DFT results

PET-MAD-S 1.6 (machine-learned potential) gives Ba2Cd3Ge (barium cadmium germanide) [R-3m] a formation energy per atom of -0.38 eV/atom.
r²SCAN gives Cs5RbF6 [C2/m] a Vzz at the Rb nucleus of -0.26 ×10²¹ V/m², an electric field gradient asymmetry η at the rubidium nucleus of 0.53, a Rb quadrupolar coupling constant CQ (absolute value) of 0.849 MHz and a highest Rb NQR frequency of 0.444 MHz.